First-principles data

Crystal	Space group	Case	Method	Result
Hg4ZnS3Se2	R3m	on the lattice of Cd4ZnS3Se2	r²SCAN	frequency of the lowest Γ-point optical mode (negative values denote imaginary frequencies) 13.19 cm-1
Na2PbBr4	Cmmm	-	GGA-PBEsol	frequency of the lowest Γ-point optical mode (negative values denote imaginary frequencies) 35.66 cm-1; average high-frequency dielectric constant 3.625; directionally averaged long-wavelength refractive index 1.904